First-principles data

Within r2SCAN, rhombohedral Ba2Pt6BP (space group No. 166) is found to have a volume-normalized absorption cross section of a small nanosphere in water (400–700 nm) of 16 μm²/μm³ and a volume-normalized absorption cross section of a small nanosphere in water (700–1350 nm) of 5.8 μm²/μm³. Within r2SCAN, orthorhombic Sc4S3 (space group No. 65) is found to have a volume-normalized absorption cross section of a small nanosphere in water (400–700 nm) of 37 μm²/μm³ and a volume-normalized absorption cross section of a small nanosphere in water (700–1350 nm) of 6.0 μm²/μm³. orthorhombic LiPd2AgH2 (space group No. 65) was studied in r2SCAN, where its volume-normalized absorption cross section of a small nanosphere in water (400–700 nm) equals 21 μm²/μm³ and its volume-normalized absorption cross section of a small nanosphere in water (700–1350 nm) equals 14 μm²/μm³. Within r2SCAN, tetragonal Co2NiAl3 (space group No. 123) is found to have a volume-normalized absorption cross section of a small nanosphere in water (400–700 nm) of 20 μm²/μm³ and a volume-normalized absorption cross section of a small nanosphere in water (700–1350 nm) of 8.5 μm²/μm³. Within r2SCAN, tetragonal Mg4InGa15 (space group No. 123) is found to have a volume-normalized absorption cross section of a small nanosphere in water (400–700 nm) of 3.3 μm²/μm³ and a volume-normalized absorption cross section of a small nanosphere in water (700–1350 nm) of 0.77 μm²/μm³. Within r2SCAN, hexagonal CaGaSi (space group No. 187) is found to have a volume-normalized absorption cross section of a small nanosphere in water (400–700 nm) of 12 μm²/μm³ and a volume-normalized absorption cross section of a small nanosphere in water (700–1350 nm) of 11 μm²/μm³. MgZr2Al2 (space group P4/mbm) was studied in r2SCAN, where its volume-normalized absorption cross section of a small nanosphere in water (400–700 nm) equals 20 μm²/μm³ and its volume-normalized absorption cross section of a small nanosphere in water (700–1350 nm) equals 4.5 μm²/μm³. tetragonal Y2Pd2In (space group No. 127) was studied in r2SCAN, where its volume-normalized absorption cross section of a small nanosphere in water (400–700 nm) equals 20 μm²/μm³ and its volume-normalized absorption cross section of a small nanosphere in water (700–1350 nm) equals 6.7 μm²/μm³.